Simulation summary

crystal & space group & case & method & remark & result & lab value \\
\hline
PtPd3Ge2 & #72 & - & r²SCAN & - & Re εr at 633 nm wavelength -6.8; Im(ε) at 633 nm 25 & - \\
ordered NbNiGe0.5Si0.5 & #99 & Ta-on-Nb substitution (next to 4 Ge, 4 Nb, 4 Ni and 1 Si), 1 out of 8 & HSE & - & electronic DOS in a window of about ±0.4 eV centered on the Fermi energy 0.546 states/eV per atom & - \\
Ga7P5Sb2 & #160 & - & HSE & - & calculated band gap Eg 0.59 eV & - \\
Rh7Mg4Sb6 & #229 & - & r²SCAN & - & magnitude of CQ(Sb) 27.6 MHz; maximum antimony nuclear quadrupole resonance (NQR) frequency 8.27 MHz & - \\
Zn2Cu5Ti & #139 & - & r²SCAN & - & interband ε2 at 0.5 eV 62; interband ε2 at 0.75 eV 42; interband ε2 at 1 eV 35; interband ε2 at 1.25 eV 34; interband ε2 at 1.5 eV 23; interband ε2 at 2 eV 23 & - \\
AuRh2Zr & #123 & - & r²SCAN & - & worst-axis resistivity scaling figure of merit ρ0 × λ 15.5 ×10⁻¹⁶ Ω m²; transport spin polarization Pt -19 % & - \\
Hf25.5Lu5.6Al3.8O65.1 glass & - & - & r²SCAN+rVV10 & a learned potential made the glass; this method failed its lab check; its conductivities tend to be low & harmonic (Allen-Feldman) thermal conductivity at 600 K 0.951 W/(m·K) & - \\
CuPd (110) coating on ζ-Fe2N-structured Mo2C (111) & - & - & r²SCAN+rVV10 & - & work of separation 3.35 J/m^2; adhesion energy Wad (capped at twice the metal's surface energy) 3.35 J/m^2; contact angle 44 degrees; interfacial distance 1.58 Å & - \\
PdLaKO3 & #12 & - & r²SCAN & - & mean K Bader volume 18.8 Å^3; mean La Bader volume 18.4 Å^3; mean Pd Bader volume 17.4 Å^3; mean O Bader volume 13.9 Å^3 & - \\
AgPtZn2 & #123 & - & r²SCAN-L & - & V/N 15.3 A^3/atom & - \\
CrWV2Ta2 & #99 & - & PET-OMat-S (machine-learned potential) & - & V/N 15.2 A^3/atom & - \\
AmLa6O12 & #148 & - & r²SCAN & - & magnetization M 0.00 μ_B/atom & - \\
ilmenite NiTiO3 & R-3 & - & r²SCAN & - & crystallographic density Dx 5.13 g/cm^3; decomposition energy (negative if stable) -7 meV/atom; E_coh 6.05 eV per atom & density = 5 g/cm³ (hexagonal, 298 K) \\
ZrAg2Rb2Se4 & #21 & - & HSEsol & - & calculated band gap Eg 2.38 eV & - \\
magnesium tetraborate (MgB4O7) & #178 & gap: HSE06, wavelength: 150, thickness: 500 & an independent-particle absorption spectrum (r²SCAN+rVV10, shifted to HSE06's gap) & - & calculated absorption onset relative to the band gap 0.56 eV; index of refraction n for 150 nm light 1.85; birefringence value (Δn) at λ = 150 nm 0.009 & - \\
Al6Zn3Ca2 & #189 & - & r²SCAN & - & mean Bader charge on calcium atoms 1.38 e; mean Bader charge on zinc atoms -1.82 e; mean Bader charge on aluminum atoms 0.45 e & - \\